Computed values

(100) AgCaF₃ surface (space group Pnma), top layer 2 F, then AgF, from the bulk band edges | HSE06 | surface ionization potential (IP): 7.32 eV
(11-20) In₂MnO₆Sn surface (space group R3), top layer O, then 2 O, from the bulk band edges | r2SCAN+U | surface ionization potential (IP): 5.95 eV
NpO₅S, ultrathin sheet, +1.2% biaxial strain in its plane | HISS | ionization potential (IP): 9.04 eV
(100) O₅Sr₂W surface (space group Pnma), top layer half a plane of O, then Sr, from the bulk band edges | r2SCAN | surface ionization potential (IP): 5.43 eV
(001) dizirconium oxide phosphate surface (space group Cmce), top layer O, then P, from the bulk band edges | HSE06 | surface ionization potential (IP): 11.05 eV
(10-1) In₃S₆Y surface (space group P2₁/m) | r2SCAN+rVV10 | surface ionization potential (IP): 6.23 eV
MgCdSeS (space group R3m), (10-14) surface, ending in Mg over S, from the bulk band edges | HSE06 | surface ionization potential (IP): 5.79 eV
(001) AgAsCu₂S₄ surface (space group I-42m), top layer half a plane of Cu, then 2 S, from the bulk band edges | r2SCAN | surface ionization potential (IP): 4.99 eV
(001) MgP₄Si₂Zn surface (space group I-4), top layer half a plane of P, then MgSi, from the bulk band edges | r2SCAN | surface ionization potential (IP): 5.88 eV
CaMgP₂Sr, (110) thin film, about 8 Å thick (on the ordered crystal's own axes) | HISS | ionization potential (IP): 3.46 eV
Mg3VO4 (space group P2/c), (10-1) surface, ending in Mg3VO4 over Mg3VO4, from the bulk band edges | HSE06 | surface ionization potential (IP): 2.96 eV
KNaHg2Br6 (space group R-3), (11-20) surface, 14.2 Å film | r2SCAN | surface ionization potential (IP): 6.95 eV
(100) AlAs₅BGa₃ surface (space group Imm2), 7.7 Å film | PBEsol | surface ionization potential (IP): 4.76 eV
(110) BeSe₄Zn₃ surface (space group I-42m), top layer Se, then 2 Zn, from the bulk band edges | r2SCAN | surface ionization potential (IP): 5.96 eV
(110) LuO₃Y surface (space group C2), top layer Lu₃O₃, then YO₃, from the bulk band edges | HSE06 | surface ionization potential (IP): 5.96 eV
(110) AsHLaPSi surface (space group Pca2₁) | r2SCAN | surface ionization potential (IP): 4.51 eV
(111) Ca₂HfO₄ surface (space group Pbam) | r2SCAN | surface ionization potential (IP): 4.93 eV
ZnAl2S4 (space group Fd-3m), (100) surface, ending in half a plane of Zn over 2 S, from the bulk band edges | r2SCAN | surface ionization potential (IP): 6.57 eV
(10-1) sodium hexafluorogallate surface (space group P2₁/c), top layer F, then F, from the bulk band edges | HSE06 | surface ionization potential (IP): 10.01 eV
(110) GeHgSe surface (space group Pmn2₁), 6.6 Å film | HSE12 | surface ionization potential (IP): 4.85 eV
(001) ClInS₄Sb₂ surface (space group C2/m), top layer SbS, then S, from the bulk band edges | r2SCAN+rVV10 | surface ionization potential (IP): 5.54 eV
(01-18) ordered Mg₀.₅Hg₀.₅Te surface (space group R3m), top layer MgHgTe₂, then MgHgTe₂, from the bulk band edges | r2SCAN+rVV10 | surface ionization potential (IP): 5.50 eV
(010) Ca₆SSe₅ surface (space group C2/m), top layer Ca₂Se₂, then Ca₂SeS, from the bulk band edges | HSE06 | surface ionization potential (IP): 5.46 eV
(110) O₈Se₂VY surface (space group Aem2), top layer O, then O and O, from the bulk band edges | r2SCAN | surface ionization potential (IP): 7.04 eV